{"formula": "(0001) HgGa₄P₄Se surface", "sg": "R3m", "xc": "r2SCAN+rVV10", "surface formation energy [J m⁻²]": 0.95}
{"formula": "(101) TaSn₂ surface", "sg": "I4/mcm", "case": "6.5 Å film", "xc": "MS-PBEl", "remark": "doubtful: it includes the strain energy of another functional's geometry", "surface formation energy [J m⁻²]": 1.17}
{"formula": "NiIr2", "sg": "Immm", "case": "(001) surface, no spin", "xc": "r2SCAN", "surface formation energy [J m⁻²]": 2.77}
{"formula": "Ta2Pd3Se8", "sg": "Pbam", "case": "(110) surface", "xc": "r2SCAN", "surface formation energy [J m⁻²]": 0.15}